## Au₄SnBi₂Sb (space group I4/mmm, tetragonal)
r2SCAN+rVV10 results
lightness in the CIE L*a*b* color space: 92
a* value: -1
CIELAB b* (+ yellow, − blue): -2
chroma (C*_ab): 2

## Sr₁₄Sn₃As₁₂ (space group R3, rhombohedral), (112̄0) surface plane, As-terminated, with Sr beneath
r2SCAN+rVV10 results
mean surface energy γ: 0.93 J/m²
average of the principal surface stresses (mean of both faces, tension positive): 0.0 N/m

## BaRhPdGe₂ (space group I4̄m2, tetragonal)
r2SCAN meta-GGA results
remark: metallic, and in good metals electrons carry most of the heat
κ_el at room temperature from the Wiedemann–Franz relation: 15 W/mK
Pugh's ratio B/G: 4.27
P-wave velocity V_P: 3.25 km/s
S-wave velocity V_S: 1.37 km/s
v_m: 1.55 km/s
Debye temperature (Θ_D): 165 K
glass limit of κ_lat: 0.42 W/mK

## Cs4AuHCl2 (space group P2/m)
DFT (PBEsol) results
calculated E_g: 2.3 eV